{"formula": "Ni2P2S3Te3", "sg": "Cm, monoclinic", "xc": "rev-vdW-DF2", "volume of the conventional unit cell (20 atoms) [Å³]": 443.6}
{"formula": "Cd4Se3S", "sg": "P-43m", "xc": "BLYP", "cell volume V [Å³]": 246.9, "number of formula units Z": 1}